Computed values

Compound  Symmetry  Method  Birefringence at 589 nm, if that lies below the direct gap  Refractive index at 589 nm, if that lies below the direct gap
tantalum tungsten rhenium sulfide TaW5ReS22  P1  r²SCAN with independent particles and HSE06's gap, at 589 nm  0.863  3.22
LiMg11HgAu5Al6O24  P-1  r²SCAN with independent particles and HSE06's gap, at 589 nm  0.439  2.40
thallium actinium oxide TlAc3O6  Cmc2_1  r²SCAN with independent particles and HSE06's gap, at 589 nm  0.137  2.12